LaMgAuGa2 (Imm2, #44) by DFT-r2SCAN => DOS at EF 0.41 per eV per atom